Crystal	Space group	Functional	Unit cell volume [Å³]	Number of atoms in the cell	Volume per atom [Å³]
HfNi15Ti4	P63/mmc	r2SCAN	465.2	40	11.63